{"formula": "CuIr2Sr2", "sg": "Immm", "xc": "r²SCAN", "energy above hull (E_hull) [meV per atom]": 15, "E_coh per atom [eV atom⁻¹]": 4.62, "Fermi-level density of states [per eV per atom]": 0.29, "band-structure Sommerfeld coefficient γ_band [mJ/(mol K²)]": 3.45, "D_calc [g/cc]": 9.28, "spin-orbit-corrected formation energy per atom [eV atom⁻¹]": -0.269}
{"formula": "Al3AuPd2Hf3", "sg": "P-62m", "xc": "r²SCAN", "energy above hull (E_hull) [meV per atom]": 61, "E_coh per atom [eV atom⁻¹]": 5.29, "Fermi-level density of states [per eV per atom]": 0.46, "band-structure Sommerfeld coefficient γ_band [mJ/(mol K²)]": 9.63, "D_calc [g/cc]": 10.72, "spin-orbit-corrected formation energy per atom [eV atom⁻¹]": -0.699}
{"formula": "RhTiSi2", "sg": "Pnma", "xc": "r²SCAN", "energy above hull (E_hull) [meV per atom]": 62, "E_coh per atom [eV atom⁻¹]": 5.62, "Fermi-level density of states [per eV per atom]": 0.46, "band-structure Sommerfeld coefficient γ_band [mJ/(mol K²)]": 4.36, "D_calc [g/cc]": 6.12}
{"formula": "YPtZn2", "sg": "Cmcm", "xc": "r²SCAN", "energy above hull (E_hull) [meV per atom]": 33, "E_coh per atom [eV atom⁻¹]": 3.97, "Fermi-level density of states [per eV per atom]": 0.54, "band-structure Sommerfeld coefficient γ_band [mJ/(mol K²)]": 5.08, "D_calc [g/cc]": 9.48, "spin-orbit-corrected formation energy per atom [eV atom⁻¹]": -0.773}
{"formula": "PdGeSe", "sg": "Pca2_1", "xc": "r²SCAN", "energy above hull (E_hull) [meV per atom]": 5, "E_coh per atom [eV atom⁻¹]": 3.94, "Fermi-level density of states [per eV per atom]": 0.019, "band-structure Sommerfeld coefficient γ_band [mJ/(mol K²)]": 0.15, "D_calc [g/cc]": 7.62}
{"formula": "Ga2ZnNb", "sg": "P4/mmm", "xc": "r²SCAN", "energy above hull (E_hull) [meV per atom]": 95, "E_coh per atom [eV atom⁻¹]": 3.63, "Fermi-level density of states [per eV per atom]": 0.41, "band-structure Sommerfeld coefficient γ_band [mJ/(mol K²)]": 3.92, "D_calc [g/cc]": 8.06}
{"formula": "ErPm3", "sg": "P6_3/mmc", "xc": "r2SCAN, quasi-harmonic to first order, at constant pressure, with the electrons' part, if any", "C_P (r²SCAN, T = 300 K) [J/(mol K)]": 102.4}
{"formula": "Pt4IrNb5", "sg": "P4/mmm", "xc": "r²SCAN", "energy above hull (E_hull) [meV per atom]": 0.0, "E_coh per atom [eV atom⁻¹]": 6.89, "Fermi-level density of states [per eV per atom]": 0.59, "band-structure Sommerfeld coefficient γ_band [mJ/(mol K²)]": 14.0, "D_calc [g/cc]": 14.82, "spin-orbit-corrected formation energy per atom [eV atom⁻¹]": -0.686}
{"formula": "CuNiSb2", "sg": "P-3m1", "xc": "PBEsol", "298.15 K entropy [J/(mol K)]": 150.24}
{"formula": "MoW2", "sg": "Fmmm", "xc": "r²SCAN", "energy above hull (E_hull) [meV per atom]": 6, "E_coh per atom [eV atom⁻¹]": 7.19, "Fermi-level density of states [per eV per atom]": 0.42, "band-structure Sommerfeld coefficient γ_band [mJ/(mol K²)]": 2.97, "D_calc [g/cc]": 16.22, "spin-orbit-corrected formation energy per atom [eV atom⁻¹]": 0.006}
{"formula": "Ni2La2AsP", "sg": "P-6m2", "xc": "PBEsol+DMFT", "γ_el [mJ/(mol K²)]": 6.984}
{"formula": "Sn2Lu", "sg": "Cmcm", "xc": "r²SCAN", "heat capacity C_v at 50 K [J/(mol K)]": 39.9, "heat capacity C_v at 100 K [J/(mol K)]": 62.4, "heat capacity C_v at 200 K [J/(mol K)]": 71.4, "heat capacity C_v at 298 K [J/(mol K)]": 73.2, "heat capacity C_v at 600 K [J/(mol K)]": 74.4, "heat capacity C_v at 1000 K [J/(mol K)]": 74.7}
{"formula": "Ga2MnBaGe", "sg": "P4/mmm", "xc": "PBEsol+DMFT", "γ_el [mJ/(mol K²)]": 7.135}
{"formula": "MoMnP2", "sg": "P6_3/mmc", "xc": "PBEsol+DMFT", "γ_el [mJ/(mol K²)]": 33.940}
{"formula": "Al2Rh3V", "sg": "P4/mmm", "xc": "r²SCAN", "energy above hull (E_hull) [meV per atom]": 24, "E_coh per atom [eV atom⁻¹]": 5.60, "Fermi-level density of states [per eV per atom]": 0.36, "band-structure Sommerfeld coefficient γ_band [mJ/(mol K²)]": 5.10, "D_calc [g/cc]": 8.55}
{"formula": "Al2Mo2Ti", "sg": "P4/mbm", "xc": "PBEsol+DMFT", "γ_el [mJ/(mol K²)]": 5.615}
{"formula": "Y2NiIn3", "sg": "Pmm2", "xc": "r²SCAN", "energy above hull (E_hull) [meV per atom]": 87, "E_coh per atom [eV atom⁻¹]": 3.86, "Fermi-level density of states [per eV per atom]": 0.55, "band-structure Sommerfeld coefficient γ_band [mJ/(mol K²)]": 7.74, "D_calc [g/cc]": 6.91}
{"formula": "Ni3Ta", "sg": "P6_3/mmc", "xc": "PBEsol+DMFT", "γ_el [mJ/(mol K²)]": 6.740}
{"formula": "CoNi5", "sg": "P4/mmm", "case": "(101) surface, 4.8 Å film", "xc": "PBEsol+DMFT", "γ_el [mJ/(mol K²)]": 180.66}
{"formula": "ZnPt3La2P4", "sg": "P-4m2", "xc": "r²SCAN", "energy above hull (E_hull) [meV per atom]": 132, "E_coh per atom [eV atom⁻¹]": 5.06, "Fermi-level density of states [per eV per atom]": 0.21, "band-structure Sommerfeld coefficient γ_band [mJ/(mol K²)]": 5.0, "D_calc [g/cc]": 9.65, "spin-orbit-corrected formation energy per atom [eV atom⁻¹]": -1.054}
{"formula": "CoBa2SbO6", "sg": "I4/mmm", "xc": "r2SCAN+U", "heat capacity C_v at 50 K [J/(mol K)]": 37, "heat capacity C_v at 100 K [J/(mol K)]": 99, "heat capacity C_v at 200 K [J/(mol K)]": 172, "heat capacity C_v at 298 K [J/(mol K)]": 206, "heat capacity C_v at 1000 K [J/(mol K)]": 245}
{"formula": "FeN4", "sg": "P-1", "xc": "PBEsol+DMFT", "γ_el [mJ/(mol K²)]": 5.480}
{"formula": "HfPdZn", "sg": "P-62m", "xc": "r²SCAN", "energy above hull (E_hull) [meV per atom]": 17, "E_coh per atom [eV atom⁻¹]": 4.54, "Fermi-level density of states [per eV per atom]": 0.54, "band-structure Sommerfeld coefficient γ_band [mJ/(mol K²)]": 3.84, "D_calc [g/cc]": 11.51, "spin-orbit-corrected formation energy per atom [eV atom⁻¹]": -0.566}
{"formula": "Au2Ni(110) surface", "sg": "I4/mmm", "case": "film thickness 4.0 Å", "xc": "PBEsol+DMFT", "γ_el [mJ/(mol K²)]": 40.38}
{"formula": "Ir2CoFe", "sg": "I4/mmm", "xc": "r²SCAN", "energy above hull (E_hull) [meV per atom]": 69, "E_coh per atom [eV atom⁻¹]": 5.96, "Fermi-level density of states [per eV per atom]": 0.88, "band-structure Sommerfeld coefficient γ_band [mJ/(mol K²)]": 8.28, "D_calc [g/cc]": 16, "spin-orbit-corrected formation energy per atom [eV atom⁻¹]": -0.052}
{"formula": "AlNi", "sg": "C2/m", "observed": "AlNi (B2 (CsCl type), Pm-3m): linear thermal expansion coefficient 15.1 10⁻⁶/K; AlNi (Pm-3m): heat capacity 10.984 cal/(mol K) (298 K); AlNi (cubic, Pm-3m): standard entropy 54.1 J/(mol K) (298 K)", "xc": "PET-OMAD-S (machine-learned potential)", "lowest optical-branch frequency at the BZ center (negative for an imaginary mode) [cm-1]": 146.9, "isotropically averaged linear thermal expansion coefficient (TEC) at 300 K [×10⁻⁶ K⁻¹]": 11.93, "Grüneisen coefficient at a temperature of 300 K": 1.772, "C_p at 300 K [J/(mol K)]": 45.12, "298.15 K entropy [J/(mol K)]": 49.68}
{"formula": "Np3BaTl2O12", "sg": "R-3m", "xc": "r²SCAN", "energy above hull (E_hull) [meV per atom]": 85, "E_coh per atom [eV atom⁻¹]": 5.52, "Fermi-level density of states [per eV per atom]": 0.60, "band-structure Sommerfeld coefficient γ_band [mJ/(mol K²)]": 25.4, "D_calc [g/cc]": 7.53, "spin-orbit-corrected formation energy per atom [eV atom⁻¹]": -2.584}
{"formula": "Si6BAs", "sg": "R3m", "xc": "r2SCAN, quasi-harmonic to first order, at constant pressure, with the electrons' part, if any", "C_P (r²SCAN, T = 300 K) [J/(mol K)]": 156.0}
{"formula": "GaBa3O", "sg": "Pnma", "xc": "r2SCAN+rVV10", "energy above hull (E_hull) [meV per atom]": 0.0, "E_coh per atom [eV atom⁻¹]": 3.87, "Fermi-level density of states [per eV per atom]": 0.85, "band-structure Sommerfeld coefficient γ_band [mJ/(mol K²)]": 10.00, "D_calc [g/cc]": 5.32}
{"formula": "CsBaP", "sg": "F-43m", "case": "element: Ba", "xc": "r2SCAN, harmonic, at constant volume", "harmonic heat capacity at 298 K by r2SCAN [J/(mol K)]": 73.2}
{"formula": "Ru2TiHf", "sg": "P4/mmm", "xc": "r²SCAN", "energy above hull (E_hull) [meV per atom]": 30, "E_coh per atom [eV atom⁻¹]": 6.73, "Fermi-level density of states [per eV per atom]": 0.19, "band-structure Sommerfeld coefficient γ_band [mJ/(mol K²)]": 1.80, "D_calc [g/cc]": 11.37, "spin-orbit-corrected formation energy per atom [eV atom⁻¹]": -0.826}
{"formula": "AuNi2CoSc4", "sg": "R-3m", "xc": "r²SCAN", "energy above hull (E_hull) [meV per atom]": 31, "E_coh per atom [eV atom⁻¹]": 4.70, "Fermi-level density of states [per eV per atom]": 0.52, "band-structure Sommerfeld coefficient γ_band [mJ/(mol K²)]": 9.84, "D_calc [g/cc]": 6.87, "spin-orbit-corrected formation energy per atom [eV atom⁻¹]": -0.515}